Computed values

r2SCAN+rVV10 gives Cs4Au2BiP (Amm2, orthorhombic) a mean electron effective mass of 0.48 electron masses.
WC gives Rb2SrCdSb2 (P-4m2) a mean electron effective mass of 0.10 electron masses.
r2SCAN+U gives CaNi2(AsO4)2 (R-3, rhombohedral) a mean electron effective mass of 0.41 electron masses.
r2SCAN+rVV10 predicts that Ba2CuBr6 (P21/c, monoclinic) has a mean electron effective mass of 15.00 electron masses.
r²SCAN predicts that Y5Ir2O12 (C2/m, monoclinic) has a mean electron effective mass of 21.00 electron masses.
r2SCAN+rVV10 predicts that C9H10ClN3O5Ru (P-1) has a mean electron effective mass of 16.00 electron masses.
r²SCAN predicts that Rh2O3(II)-type indium oxide has a mean electron effective mass of 0.18 electron masses. Measurements on In2O3 (Ia-3) find an electron mass of 0.3 m_e (crystalline).
r2SCAN+rVV10 predicts that C10H8Ag3ClN2O4S2 (C2/c) has a mean electron effective mass of 3.70 electron masses.
r²SCAN gives Gd2(CN2)NCl (Cmmm, orthorhombic) a mean electron effective mass of 1.00 electron masses.
r²SCAN gives Mo2O4(P2O7) (Pnma) a mean electron effective mass of 3.60 electron masses.
mBEEF predicts that CdSbSe3 (R-3) has a mean electron effective mass of 0.17 electron masses.
AK13 gives ordered Ga0.2Al0.8As0.4Sb0.6 (I-4m2, tetragonal) ((001)-plane biaxial strain: -1%) a mean electron effective mass of 0.27 electron masses.
GGA-PBEsol predicts that ordered In0.2Ga0.8P (I-4, tetragonal) (remark: doubtful) has a mean electron effective mass of 0.10 electron masses.
r2SCAN+rVV10 predicts that CuTe2I (P21/c, monoclinic) has a mean electron effective mass of 1.00 electron masses.
GGA-PBEsol predicts that Sr3Ta2O8 (R-3m) (+2% uniaxial strain along [1-100]) (remark: doubtful: the cells may differ in a second way, such as a distortion that only some of them made, so their differences needn't come from the stated change) has a mean electron effective mass of 0.43 electron masses.
r²SCAN predicts that CsAgTc2O8 (C2/m, monoclinic) has a mean electron effective mass of 4.70 electron masses.